According to rigid-ion Morse (force field), cubic TiZrBa2O6 (space group Fm-3m, No. 225) has a unit-cell volume (40 atoms) of 548.4 Å³.